Simulation summary

Na₂(NH₃)H₂ (Cm, monoclinic)
functional: r2SCAN+rVV10
in-plane electron effective mass: 1.5 mₑ
conduction-band density-of-states effective mass: 1.8 mₑ
conduction-band effective DOS at room temperature: 6.2e+19 cm⁻³
energy separation to the next conduction band: 1.53 eV
hole effective mass: 1.6 mₑ
in-plane hole mass: 1.8 mₑ

Co₅Ga₄Al (P4/mmm, tetragonal), [110] axis strained uniaxially by -1.5%
functional: PET-OMat-S (machine-learned potential)
mean atomic volume: 11.8 Å³ per atom

PaNpO₄ (R3̄m, rhombohedral)
functional: r2SCAN+U
calculated smallest direct gap: 0.58 eV
calculated SOC-corrected band gap: 0.37 eV

Sr2HoRuO6 (P21/c), (10-1) surface, ending in O over O and O, from the bulk band edges
functional: r2SCAN
remark: 4f levels left out
conduction band minimum below the vacuum level: 4.31 eV

KNaMoO2F4 (P4/nmm), holes
functional: r2SCAN + spin-orbit coupling
remark: The holes are so heavy that they may hop rather than move in bands, which the calculation assumes
Seebeck coefficient at 600 K and a carrier concentration of 1e+18 cm⁻³: 802 μV K⁻¹
Seebeck coefficient at 600 K and a carrier concentration of 1e+19 cm⁻³: 604 μV K⁻¹
Seebeck coefficient at 600 K and a carrier concentration of 1e+20 cm⁻³: 405 μV K⁻¹
Seebeck coefficient at 600 K and a carrier concentration of 1e+21 cm⁻³: 203 μV K⁻¹

K₂PtSeS (Imm2, orthorhombic)
functional: r2SCAN+rVV10
conduction-band density-of-states effective mass: 2.8 mₑ
conduction-band effective DOS at room temperature: 1.2e+20 cm⁻³
energy separation to the next conduction band: 2.18 eV
hole effective mass: 1.7 mₑ
density of states effective mass of holes: 4.9 mₑ
effective DOS Nv (T = 300 K): 2.7e+20 cm⁻³

AgPuBr₅ (C2/c, monoclinic)
functional: HSE06
calculated smallest direct gap: 1.30 eV

K₃Ag₂VCl₉ (P3̄m1, trigonal)
functional: HSE06
calculated band gap in one spin channel: 2.34 eV

Pd8Pt (I4/mmm)
functional: HSE06
calculated electronic band gap: 0.00 eV

Hf₅Mn₇ (P3̄m1, trigonal)
functional: r2SCAN
calculated SOC-corrected band gap: 0.00 eV

C₁₄H₁₆O (P1̄, triclinic)
functional: r2SCAN+rVV10
CBM effective mass: 5.30 mₑ

antimony selenide (C2/m, monoclinic), nitrogen at the selenium position (NSe), 4i site at (0.12, 0, 0.96)
functional: HSE06
(0/-) CTL above the VBM: 0.00 eV
(0/-) CTL below the CBM: 0.83 eV

SrPbTi₂O₆ (Amm2, orthorhombic), substrate: Fe(001)
functional: r2SCAN
epitaxial strain on Fe(001) (best simple match): 3.9 %
minimal coincident interface area (MCIA) with Fe(001) at 2% tolerance: 115 Å²

MgInAsTe (P3m1, trigonal)
functional: r2SCAN+rVV10
formation enthalpy: -0.66 eV/atom

gallium nitride, complex formed by calcium at the gallium position and manganese at the gallium position (CaGa–MnGa)
functional: HSE06
remark: shallow levels aren't counted
maximum stable defect charge q: 1 e
most negative stable charge state: -2 e

BaCuO₂(O₂) (P1̄, triclinic), temperature: 300 K
functional: r2SCAN
frequency below which phonons contribute 50% of κL in 100 nm grains: 46 cm^-1